Computed values

DFT-r2SCAN run on amorphous Hf₁₆.₆₇Si₁₆.₆₇O₆₆.₆₇, Ta-on-Hf substitution (Ta_Hf), mean over sites, Fermi level at the valence band's top, against bcc Ta and hcp Hf (remark: the same calculation in HSE06 failed its lab check; a learned potential made the glass) finished: ΔH_f of the defect, charge state +1 = -0.35 eV, ΔH_f of the defect, charge state 0 = 3.36 eV, ΔH_f of the defect, charge state -1 = 7.57 eV
DFT-r2SCAN run on a-O-In-Ga-Zn (14.3 at.% In, 14.3 at.% Ga and 14.3 at.% Zn, balance O), Pt at an interstitial site, at the VBM, averaged over sites, with fcc platinum as the elemental reference (remark: the same calculation in HSE06 failed its lab check; a learned potential made the glass) finished: ΔH_f of the defect, charge state +3 = -0.51 eV, ΔH_f of the defect, charge state +2 = -0.49 eV, ΔH_f of the defect, charge state +1 = 1.16 eV, ΔH_f of the defect, charge state 0 = 2.39 eV
DFT-HSE06 run on amorphous Si₃₆.₃₆N₁₈.₁₈O₄₅.₄₅, F interstitial (Fᵢ), mean over sites, Fermi level at the valence band's top, against F2 molecules (remark: this method failed its lab check in oxides; a learned potential made the glass; HSE06 spreads holes too much in silica; the carrier often lies away from the defect) finished: ΔH_f of the defect, charge state 0 = -1.41 eV
DFT-r2SCAN run on amorphous Al₂₅Si₁₂.₅O₆₂.₅, C-on-Si substitution (C_Si), mean over sites, Fermi level at the valence band's top, against graphite and Si (remark: the same calculation in HSE06 failed its lab check; a learned potential made the glass) finished: ΔH_f of the defect, charge state +1 = 5.83 eV, ΔH_f of the defect, charge state 0 = 5.74 eV, ΔH_f of the defect, charge state -1 = 10.10 eV, ΔH_f of the defect, charge state -2 = 12.62 eV